When trigonal YCr2O6 (space group #162) is calculated with r²SCAN+U, the interband imaginary permittivity ε″ at 3 eV is 1.5 and the interband imaginary permittivity ε″ at 5 eV is 5.8.